First-principles data

1. ZrFe3Ge2 (10-14) [No. 194]: DFT (r2SCAN) WF 4.3 eV
2. SrRh2Bi2 (010) [No. 11], 9.5 Å thin film: WC (remark: doubtful: the cells may differ in a second way, such as a distortion that only some of them made, so their differences needn't come from the stated change) WF 3.8 eV
3. Ca5Pt3 [I4/mcm], (211) surface: r²SCAN+rVV10 WF 2.9 eV
4. Ta4W (100) [No. 87], 3.6 Å thin film: DFT (r2SCAN) WF 4.1 eV
5. Ti2Al [P-62m], (10-10) surface, 8.7 Å film: DFT (r2SCAN) WF 3.4 eV
6. ordered HfCoIrGa0.5Al0.5 (001) [No. 115], HfGa-terminated, with CoIr beneath: DFT (r2SCAN) WF 3.6 eV
7. Mg4Ag3 [I4/mmm], (103) surface, ending in half a plane of Ag over Mg, Mg, Ag and Ag: DFT (r2SCAN) WF 3.8 eV
8. ordered CuIn0.5Ga0.5Pb2 (100) [No. 46]: DFT (r2SCAN) WF 3.9 eV
9. PrMgPt (0001) [No. 189], Mg3Pt2-terminated, with Pr3Pt beneath: DFT (r2SCAN) WF 3.5 eV
10. Li(O2)4 (011) [No. 10], O-terminated, with O, O, O, O and Li beneath: r²SCAN+rVV10 WF 5.2 eV
11. AuHf [P4/nmm], (001) surface, 6.3 Å film: rMS-RPBEl WF 4.1 eV
12. Bi2Nb3S6 (10-10) [No. 193], BiNbS2-terminated, with BiNbS2 beneath: DFT (r2SCAN) WF 4.3 eV
13. Ca3NiAg (001) [No. 11], Ca-terminated, with Ag beneath: DFT (r2SCAN) WF 2.9 eV
14. Au2AgZn4 (0001) [No. 166], 13.8 Å thin film: DFT-PBEsol (remark: doubtful) WF 4.2 eV
15. SrRuO3 (110) [No. 8], Sr-terminated, with O and Sr beneath: DFT (r2SCAN) WF 2.8 eV [measured: SrRuO3 (perovskite, Pnma): work function 5.2 eV]
16. DyCuGe (0001) [No. 186], Cu-terminated, with Ge beneath: DFT (r2SCAN) WF 5.0 eV